{"compound": "orthorhombic Hf4AgIn", "space_group": "#65", "method": "r²SCAN", "number of electrons outside the atoms per formula unit": 0.35}
{"compound": "cubic La6Mg2N", "space_group": "#225", "method": "r²SCAN", "number of electrons outside the atoms per formula unit": 0.18}
{"compound": "hexagonal Cs6YS4", "space_group": "#186", "method": "r2SCAN+rVV10", "number of electrons outside the atoms per formula unit": 0.18}
{"compound": "cubic La12Ni6Zn", "space_group": "#204", "method": "r²SCAN", "number of electrons outside the atoms per formula unit": 0.48}
{"compound": "CaLa2P", "space_group": "R-3m", "method": "r2SCAN+rVV10", "number of electrons outside the atoms per formula unit": 0.13}